Computed values

Q: What does DFT-r2SCAN give for orthorhombic PtTi2O6 (Cmmm)?
A: The unit cell volume (Z = 4) is 380.9 Å³.

Q: What does DFT-r2SCAN give for tetragonal Nb6NiCu (I4/mmm)?
A: The unit cell volume is 261.1 Å³ and the number of atoms in the cell is 16.

Task: estimate the DFT-PBEsol result for ScSbTe (I4/mmm).
Answer: unit cell volume (Z = 4) 296.8 Å³ and volume per atom 24.74 Å³

Q: What does r2SCAN+rVV10 give for tetragonal Cs3BeBr5 (I4/mcm)?
A: The unit cell volume is 1304 Å³ and the number of formula units Z is 4.

Q: What does PET-MAD-S 1.6 (machine-learned potential) give for InAl2 (P-3m1)?
A: The unit cell volume (3 atoms) is 57.49 Å³.

Q: What does DFT-r2SCAN give for monoclinic Ba3Ga4Ge2 (C2/m)?
A: The unit cell volume (18 atoms) is 505.9 Å³.

Task: estimate the r2SCAN+rVV10 result for tetragonal PbHg10Ge4Te20 (I-4).
Answer: unit cell volume (70 atoms) 2317 Å³

Task: estimate the DFT (LDA) result for orthorhombic LaZnGa (Imm2).
Answer: unit cell volume 253.8 Å³, number of atoms in the cell 12 and volume per atom 21.15 Å³

Q: What does r2SCAN+rVV10 give for TlS (Pnma)?
A: The unit cell volume is 425.1 Å³ and the number of atoms in the cell is 16.

Task: estimate the r2SCAN+D3(BJ) result for SnS2 (I-42d).
Answer: unit cell volume 324.9 Å³ and number of formula units Z 4

Q: What does DFT-r2SCAN give for trigonal HgZn2SeTe2 (P3m1)?
A: The unit cell volume (6 atoms) is 173.2 Å³ and the volume per atom is 28.87 Å³.

Q: What does MACE-MPA-0 (machine-learned potential) give for monoclinic NiCoB2 (P21/m)?
A: The unit cell volume (8 atoms) is 63.21 Å³ and the volume per atom is 7.901 Å³.

Q: What does r2SCAN-L give for B2 NiAl (Pm-3m)?
A: The unit cell volume is 23.58 Å³, the number of formula units Z is 1 and the volume per atom is 11.79 Å³.

Q: What does DFT-PBEsol give for tetragonal Tb2Ni2Sn (P4/mbm)?
A: The unit cell volume (10 atoms) is 188.0 Å³.

Task: estimate the DFT-r2SCAN result for orthorhombic BaSrSi4 (C2221).
Answer: unit cell volume 585.8 Å³ and number of formula units Z 4

Q: What does r2SCAN+rVV10 give for TlCaCl3 (Pnma)?
A: The unit cell volume is 569.0 Å³ and the number of atoms in the cell is 20.

Q: What does Stillinger-Weber (force field) give for tetragonal Hg5S2Se2Te (I-4m2)?
A: The unit cell volume is 557.3 Å³, the number of formula units Z is 2 and the volume per atom is 27.86 Å³.

Task: estimate the EAM (force field) result for gamma-TiCu (P4/nmm).
Answer: unit cell volume 59.39 Å³ and number of formula units Z 2

Task: estimate the DFT-r2SCAN result for monoclinic Ni3Cu7 (C2/m).
Answer: unit cell volume 221.5 Å³ and number of formula units Z 2

Q: What does DFT-r2SCAN give for monoclinic Li3CeU2S6 (C2/m)?
A: The unit cell volume is 522.7 Å³, the number of formula units Z is 2 and the volume per atom is 21.78 Å³.

Task: estimate the DFT-r2SCAN result for hexagonal LaPtIn (P-62m).
Answer: unit cell volume (Z = 3) 216.1 Å³ and volume per atom 24.01 Å³

Q: What does rVV10 give for Ag2RuBr6 (R-3)?
A: The unit cell volume (hexagonal axes, 27 atoms) is 719.6 Å³.

Task: estimate the r2SCAN+D4 result for AlGeSe3 (R-3).
Answer: unit cell volume (hexagonal axes) 699.0 Å³, number of atoms in the cell 30 and volume per atom 23.30 Å³

Q: What does DFT-PBE give for trigonal TaNbN2 (P3m1)?
A: The unit cell volume (12 atoms) is 129.6 Å³.

Task: estimate the SevenNet-l3i5 (machine-learned potential) result for tetragonal Mn3Fe3GaP (P-4m2).
Answer: unit cell volume 93.32 Å³ and number of atoms in the cell 8

Q: What does DFT-PBEsol give for monoclinic BaSrLaTaO6 (Cm)?
A: The unit cell volume (20 atoms) is 308.0 Å³ and the volume per atom is 15.40 Å³.

Task: estimate the r2SCAN+rVV10 result for orthorhombic AcSBr (Pbca).
Answer: unit cell volume (Z = 8) 771.1 Å³ and volume per atom 32.13 Å³

Q: What does r2SCAN+rVV10 give for tetragonal La4Bi3Te (I4/mmm)?
A: The unit cell volume (Z = 2) is 570.9 Å³.

Q: What does DFT-r2SCAN give for trigonal Sr9Lu3ScGa2O18 (P-3)?
A: The unit cell volume is 937.9 Å³, the number of atoms in the cell is 66 and the volume per atom is 14.21 Å³.

Q: What does rev-vdW-DF2 give for Ti2CGe MAX phase (P63/mmc)?
A: The unit cell volume is 107.4 Å³, the number of atoms in the cell is 8 and the volume per atom is 13.42 Å³.

Task: estimate the DFT-r2SCAN result for Li3SmS3 (R-3).
Answer: unit cell volume (hexagonal axes) 841.7 Å³ and number of atoms in the cell 42

Q: What does DFT-PBEsol give for Cd4Hg2Se5S (P3m1)?
A: The unit cell volume (12 atoms) is 333.3 Å³.